| Crystal | Space group | Theory | Orbital magnetic moment of vanadium with spins along the a axis [μ_B] |
|---|---|---|---|
| VRh2Pt3 | Fddd, No. 70 | r2SCAN + SOC | 0.008 |